{"compound": "orthorhombic CaMgAl", "space_group": "Amm2, #38", "method": "r2SCAN", "colour parameter L*": 84, "CIELAB a*": 4, "colour coordinate b*": 2, "CIELAB chroma C*": 4}